With r2SCAN, we obtain for CuIr₂Y₂ [C2/c] a D(EF) with spin-orbit interaction of 0.52 per eV per atom and a cohesive energy per atom with spin-orbit coupling (SOC) of 5.64 eV per atom.
Calculations on Ga₆PtPdBa₂ [R3̄m] with r2SCAN yield a D(EF) with spin-orbit interaction of 0.22 per eV per atom.
With r2SCAN, we obtain for Mg₂La₂Sb₂N [I4/mmm] a D(EF) with spin-orbit interaction of 0.30 per eV per atom.
Calculations on HfZr2Pd9 [P4/mmm] with r2SCAN yield a D(EF) with spin-orbit interaction of 0.25 per eV per atom.
Calculations on Au₇Cr [Fm3̄m] with r2SCAN yield a D(EF) with spin-orbit interaction of 0.26 per eV per atom.
Calculations on BiSnPt₂Sr [P2₁/m] with r2SCAN+rVV10 yield a D(EF) with spin-orbit interaction of 0.44 per eV per atom.
Calculations on Cu₂Pt₈Fe [C2/m] with r2SCAN yield a D(EF) with spin-orbit interaction of 0.78 per eV per atom and a cohesive energy per atom with spin-orbit coupling (SOC) of 5.03 eV per atom.
Calculations on Nb2WSe2S4 [Cm] with r2SCAN+rVV10 yield a D(EF) with spin-orbit interaction of 0.27 per eV per atom.
Calculations on Sn₄CuCa [Cmcm] with r2SCAN yield a D(EF) with spin-orbit interaction of 0.44 per eV per atom.
With r2SCAN+rVV10, we obtain for Sn₄AuSb₂ [C2/m] a D(EF) with spin-orbit interaction of 0.34 per eV per atom.
Calculations on Al₄AuPdY₂ [Amm2] with r2SCAN yield a D(EF) with spin-orbit interaction of 0.25 per eV per atom.
Calculations on SnCoCa [P4/nmm] with r2SCAN+rVV10 yield a D(EF) with spin-orbit interaction of 0.41 per eV per atom.
With r2SCAN, we obtain for Ga₂Pt₂Ba [P4/nmm] a D(EF) with spin-orbit interaction of 0.49 per eV per atom.
With r2SCAN, we obtain for Sc₄Nb₂C₃Bi₃ [C2/c] a D(EF) with spin-orbit interaction of 0.45 per eV per atom.
With r2SCAN, we obtain for AlZn₄Au₃Y₂ [P4̄m2] a D(EF) with spin-orbit interaction of 0.45 per eV per atom.
With r2SCAN, we obtain for Sr3IrGe3 [Cmcm] a D(EF) with spin-orbit interaction of 0.45 per eV per atom.
Calculations on BiAuAg₄ [Pmma] with r2SCAN yield a D(EF) with spin-orbit interaction of 0.26 per eV per atom.
With r2SCAN, we obtain for Cu₄Ca₃Ra₂TlO₁₁ [Pmm2] a D(EF) with spin-orbit interaction of 0.19 per eV per atom.
Calculations on Ir₄CoV₅ [P4/mmm] with r2SCAN yield a D(EF) with spin-orbit interaction of 0.91 per eV per atom and a cohesive energy per atom with spin-orbit coupling (SOC) of 5.79 eV per atom.
Calculations on Sc6CoSn2 [P-62m] with r2SCAN yield a D(EF) with spin-orbit interaction of 0.77 per eV per atom.
Calculations on Au₂CeNa₂Se₄ [C2/m] with r2SCAN yield a D(EF) with spin-orbit interaction of 0.65 per eV per atom.
With r2SCAN, we obtain for MnCu4Au5 [P4/mmm] a D(EF) with spin-orbit interaction of 0.31 per eV per atom.
With r2SCAN, we obtain for Au₄MgCa [C2/m] a D(EF) with spin-orbit interaction of 0.33 per eV per atom.
Calculations on Zr5Ti5Sn6 [Amm2] with r2SCAN yield a D(EF) with spin-orbit interaction of 0.60 per eV per atom.
Calculations on Pt₉Fe₂Nb [P4/mmm] with r2SCAN yield a D(EF) with spin-orbit interaction of 0.50 per eV per atom and a cohesive energy per atom with spin-orbit coupling (SOC) of 5.58 eV per atom.
Calculations on La6MnSb15 [Imm2] with r2SCAN+rVV10 yield a D(EF) with spin-orbit interaction of 0.29 per eV per atom.
With r2SCAN, we obtain for IrAgNaCl₆ [P3̄1c] a D(EF) with spin-orbit interaction of 0.42 per eV per atom.
With r2SCAN, we obtain for Pt12Cu3Ga [P4/mmm] a D(EF) with spin-orbit interaction of 0.83 per eV per atom.
Calculations on AgAu4Sn [C2/m] with r2SCAN yield a D(EF) with spin-orbit interaction of 0.31 per eV per atom.
Calculations on Pu₃PbK₃Se₈ [R3̄m] with r2SCAN+rVV10 yield a D(EF) with spin-orbit interaction of 0.86 per eV per atom.
Calculations on SnAu₃Sb [P2₁/m] with r2SCAN+rVV10 yield a D(EF) with spin-orbit interaction of 0.29 per eV per atom.
Calculations on FeMn₃W₂ [R3̄m] with r2SCAN yield a D(EF) with spin-orbit interaction of 0.74 per eV per atom and a cohesive energy per atom with spin-orbit coupling (SOC) of 4.77 eV per atom.